When LiSrPuSe3 (space group P21/m) is calculated with r2SCAN+rVV10, the average electron effective mass is 13.00 m0.
We ran r2SCAN+rVV10 on NpRbCl₅ (space group C2/c, #15) and found that its average electron effective mass is 34.00 m0.
When Ge₂V₂O₇ (space group C2/c, #15) is calculated with r2SCAN+U, the average electron effective mass is 8.50 m0.
When CeFrS₂ (space group R-3m, #166) is calculated with r2SCAN+rVV10, the average electron effective mass is 0.67 m0.
We ran BEEF-vdW on SnCuYS₃ (space group Ama2, #40) (remark: doubtful) and found that its average electron effective mass is 1.01 m0.
We ran r2SCAN+rVV10 on OsBr₃Cl₂ (space group P-1, #2) and found that its average electron effective mass is 7.20 m0.
We ran DFT-LDA on Al₂Ga₃TlP₆ (space group P3m1, #156) (remark: doubtful) and found that its average electron effective mass is 0.18 m0.
We ran mTASK on ZnAu₂SiS₄ (space group I-4, #82) and found that its average electron effective mass is 0.21 m0.